Computed values

compound	symmetry	case	theory	result
AlBCu$_{2}$Se$_{4}$	I$\bar{4}$, No. 82	hydrogen in an interstitial position, in the growth environment that most promotes this defect	r2SCAN with HSE06 band edges	formation energy ΔE$_{f}$ with the Fermi level at the center of the bandgap 1.15 eV
AgCl$_{4}$Tc	P$\bar{1}$, No. 2	-	r2SCAN+rVV10 shifted to the HSE06 gap	calculated absorption onset energy minus bandgap 0.03 eV; direct-transition absorption onset at α = 10 × 10⁴ cm⁻¹ 2.71 eV; 589 nm absorption coefficient due to k-conserving transitions 0.00 per μm; ideal solar conversion efficiency of a 0.5 micron thick PV cell without phonon-assisted absorption 10.1 %